Calculated properties

Task: estimate the optPBE-vdW result for MgLa2Te4 in R-3m.
Answer: calculated lowest direct bandgap 1.839 eV